Task: estimate the PBEsol result for tetragonal Be₃Ir₂ (I4/mmm, No. 139).
Answer: unit cell volume 102.0 Å³ and number of atoms in the cell 10

Task: estimate the PET-OMat-S (machine-learned potential) result for BaSrSn2Se4 (P2/m).
Answer: unit-cell volume 251.7 Å³, number of formula units Z 1 and volume per atom 31.46 Å³

Task: estimate the SOGGA11 result for tetragonal ZnCu₃ (P4/mmm, No. 123).
Answer: cell volume V (Z = 1) 53.03 Å³ and volume per atom 13.26 Å³

Task: estimate the PET-OMAD-S+D3(BJ) (machine-learned potential) result for monoclinic Sr₃Ba₃SSe₃Te₂ (Cm, No. 8).
Answer: unit cell volume 780.9 Å³ and number of formula units Z 2

Task: estimate the r2SCAN result for Tc3Ge (P63/mmc).
Answer: unit cell volume (8 atoms) 113.7 Å³

Task: estimate the HSE06 result for orthorhombic Zn₆SeTe₅ (Pmm2, No. 25).
Answer: volume of the unit cell 335.8 Å³ and number of atoms in the cell 12

Task: estimate the GFN1-xTB (tight binding) result for Al6P5N (P31m).
Answer: unit-cell volume 238.0 Å³, number of atoms in the cell 12 and volume per atom 19.83 Å³

Task: estimate the r2SCAN result for tetragonal Al₄RhNiPt₂Ir₄ (I4mm, No. 107).
Answer: unit-cell volume 327.5 Å³ and number of formula units Z 2